MgCd3Zn2Se6 (space group P3m1) by PET-OMAD-S+D3(BJ) (machine-learned potential) -> conventional cell volume (12 atoms) 300.3 Å³